Computed values

GeSi3C4 (space group No. 31) by r2SCAN+rVV10 => magnetic moment per formula unit 0.00 μB
ZrNi6Zn (space group P-6m2) by OFR2 (remark: another spin order may be lower) => net moment per formula unit 0.51 μB
KGaTe2 (space group I-42d) by r²SCAN => total spin moment per formula unit 0.00 μB
Ir2ZnSn2 (space group No. 116) by r²SCAN => magnetic moment 0.00 μB per formula unit
TmAgSe2 (space group No. 113) by HSE06 (remark: other calculations of this phase find no net moment) => magnetic moment per formula unit 2.0 μB
BaWCu2 (space group No. 166) by r²SCAN => magnetic moment 0.00 μB/formula unit
Ta2CoNi4 (space group No. 12) by PBEsol => magnetic moment 0.00 μB/formula unit
PrTeCl (space group No. 129) by PBEsol (remark: other calculations of this phase find no net moment) => total spin moment per formula unit 2.00 μB
La3Pt2Cu (space group Pnma) by r²SCAN (remark: the magnetic order is undecided) => total spin moment per formula unit 0.26 μB
Li2MgCdP2 (space group P-4m2) by HSE06 => magnetic moment per formula unit 0.00 μB
PrNiHg (space group No. 63) by r²SCAN (remark: 4f moments left out) => net moment 0.00 μB/formula unit
MgTiFe4 (space group No. 216) by PBEsol (remark: doubtful) => net magnetisation per formula unit 5.25 μ_B
Lu3Bi5O12 (space group No. 19) by r2SCAN+U => total spin moment per formula unit 0.00 μB
KNa2Bi3F12 (space group P3) by r²SCAN => magnetic moment per formula unit 0.00 μB
Sr2MoCrO6 (space group P4/mmm) by PBE (remark: not the ground state) => net moment per formula unit 1.94 μB
K2CuBAs2 (space group No. 63) by r²SCAN => magnetic moment 0.00 μB/formula unit